Calculated properties

* GaO2H (100) (Pnma)/MgS (100) (Fm-3m): r2SCAN+rVV10 work per unit area to separate the interface into two free surfaces 0.47 J m⁻², shortest interatomic distance across the interface 1.94 angstrom, interface dipole Δ 0.38 eV
* a-Si0.59Al0.32Ti0.09O1.84: r2SCAN+rVV10 (remark: a learned potential made the glass) density ρ 2.539 g/cc, Young's modulus E 79.570 GPa, average number of nearest neighbors per cation 4.136, mean bond length ⟨d⟩ 1.697 angstrom, per-atom formation energy -3.021 eV per atom
* CH7N7O4 [Pc, #7]: r2SCAN+rVV10 electron effective mass me* along the b direction 11 m_e, electron eff. mass (16° off the (100) normal) 29 m_e, electron effective mass at 16° from the c axis 40 m_e
* BiCs2F6(10-10) [P-3m1, #164], 11.2 Å thin film: PBEsol surface energy σ 0.13 J m⁻²
* Ga16Ni7Ti6 [Fm-3m, #225]: r2SCAN abs. cross section per particle volume (small sphere in water, 400–700 nm) 15 μm²/μm³, abs. cross section per particle volume (small sphere in water, 700–1350 nm) 4.5 μm²/μm³
* BrLiO2Po [P21/m, #11]: r2SCAN shifted to the HSE06 gap + spin-orbit coupling long-wavelength index of refraction 2.17, ε_inf 4.69, optical constant n at 589 nm 2.27, birefringence in the long-wavelength limit 0.131, optical birefringence at 589 nm 0.166, Abbe number 14
* Ba3FeO6Rh [R-3c, #167]: r2SCAN+U square root of the c-axis mean-square displacement (MSD) of O at 298 K 0.085 angstrom, O RMS displacement ⊥ c at 298 K 0.087 angstrom
* Br6CsPbTl [P312, #149]: r2SCAN+rVV10 shifted to the HSE06 gap calculated absorption onset relative to the band gap 0.28 eV, direct absorption onset at α = 10 μm⁻¹ 3.28 eV, α_dir(589 nm) 0.00 per μm, photovoltaic efficiency limit of a 0.5 μm film from direct optical transitions 5.5 %
* Ag2Br9Cs3Pb [P-3m1, #164]: r2SCAN+rVV10 (ρλ)_max (worst transport axis) 63.9 ×10⁻¹⁶ Ω m²
* Al6GaHf [Cmmm, #65]: r2SCAN elastic constant C44 24.7 GPa, elastic constant C55 77.9 GPa, elastic constant C66 74.6 GPa
* Sc4BBi2 [I4/mmm]: r2SCAN absolute value of eQV_zz/h at the bismuth nucleus 166 MHz, max. NQR freq. (Bi) 27.6 MHz
* Li3S6Sc2U [C2/m, #12]: r2SCAN cell volume per atom 19.2 Å3/atom